| compound | space group | case | method | result |
|---|---|---|---|---|
| GaAlTe3 | Cc | holes | HSE06 with spin–orbit coupling | Seebeck coefficient at 300 K (doping 1e+18 per cm³) 410 μV/K; Seebeck coefficient at 300 K (doping 1e+19 per cm³) 223 μV/K; Seebeck coefficient at 300 K (doping 1e+20 per cm³) 92 μV/K; Seebeck coefficient at 300 K (doping 1e+21 per cm³) 38 μV/K |
| Ba2NbO4 | I4/mmm | start: r²SCAN | G0W0@r2SCAN | quasiparticle weight Z at the Fermi level by G0W0 from r2SCAN 0.576; narrowing of the bands at the Fermi level by G0W0 from r2SCAN 3 %; occupied bandwidth by G0W0 from r2SCAN 1.37 eV |